{"compound": "Y2RhIr4Ge3", "space_group": "No. 115", "method": "DFT-r2SCAN", "unit cell volume [Å³]": 177.1, "number of formula units Z": 1, "volume per atom [Å³]": 17.71}